Cs2Be2Br5Cl (space group Cm)
functional: optPBE-vdW
volume of the unit cell: 660.7 Å³
number of formula units Z: 2

K2LuInO4 (space group P2/m)
functional: PBEsol
unit-cell volume (8 atoms): 117.7 Å³

CuCoAl (space group P-62m)
functional: PBEsol
volume of the unit cell: 106.4 Å³
number of formula units Z: 3

LaAlSn (space group P3m1)
functional: r2SCAN
cell volume V: 81.69 Å³
number of formula units Z: 1

PdP2O6 (space group I4_122)
functional: PBE
conventional cell volume (36 atoms): 1035 Å³

ZnCo2O4 (space group Fd-3m)
functional: r2SCAN+U+rVV10
unit cell volume (56 atoms): 520.8 Å³
volume per atom: 9.300 Å³

Ca3HfTi2Ir3Ga3 (space group Imm2)
functional: r2SCAN
cell volume (Z = 2): 406.9 Å³

Mg2In2S5 (space group P-3m1)
functional: optB86b-vdW
unit cell volume (9 atoms): 201.8 Å³
volume per atom: 22.42 Å³

Sr6YCu3 (space group P-3m1)
functional: r2SCAN
volume of the unit cell (20 atoms): 796.6 Å³

InSbPAs (space group Pmm2)
functional: PBE
cell volume V (Z = 1): 97.87 Å³

Ba2NpSe4 (space group Pbam)
functional: r2SCAN+rVV10
unit cell volume: 459.2 Å³
number of formula units Z: 2
volume per atom: 32.80 Å³

Ga8P6AsSb (space group Cm)
functional: MACE-MPA-0 (machine-learned potential)
cell volume V: 709.8 Å³
number of formula units Z: 2

Sr3LaMn4O12 (space group Im-3m)
functional: r2SCAN+U
unit cell volume: 450.4 Å³
number of atoms in the cell: 40

ordered inverse spinel magnesium gallate (space group P4_122)
functional: HSE06
cell volume V: 282.8 Å³
number of formula units Z: 4
volume per atom: 10.10 Å³

Ni7Cu3 (space group C2/m)
functional: PET-OMat-S (machine-learned potential)
unit cell volume: 220.2 Å³
number of atoms in the cell: 20

Mo2Sn3Si (space group Fmm2)
functional: PET-OMat-S (machine-learned potential)
cell volume: 472.2 Å³
number of formula units Z: 4

V2AuAl4 (space group Cmcm)
functional: PBE
volume of the unit cell (Z = 4): 427.8 Å³
volume per atom: 15.28 Å³

Cd3HgSb4As2P2 (space group Cm)
functional: PBEsol
unit cell volume: 565.1 Å³
number of formula units Z: 2
volume per atom: 23.55 Å³

SrMg7Zn5 (space group Imm2)
functional: r2SCAN
volume of the conventional unit cell (Z = 2): 517.7 Å³

vanadium dioxyfluoride (space group P4/mmm)
functional: rSCAN
unit cell volume: 49.76 Å³
number of formula units Z: 1
volume per atom: 12.44 Å³

Hf4Cu2Al (space group Cmmm)
functional: r2SCAN
conventional cell volume: 248.8 Å³
number of formula units Z: 2

ScAgTe2 (space group P-3m1)
functional: BEEF-vdW
unit cell volume: 109.8 Å³
number of formula units Z: 1
volume per atom: 27.45 Å³

Cs2SBr3I3 (space group R3m)
functional: SevenNet-l3i5+D3(BJ) (machine-learned potential)
volume of the conventional unit cell (hexagonal axes): 1038 Å³
number of formula units Z: 3

Cu4BN2Cl (space group P4/mmm)
functional: PBEsol
volume of the conventional unit cell (Z = 1): 94.44 Å³